DFT results

| Formula | Symmetry | Functional | Unit-cell volume [Å³] | Number of formula units Z |
|---|---|---|---|---|
| CaRh₂GeP | I4mm | r²SCAN | 167.5 | 2 |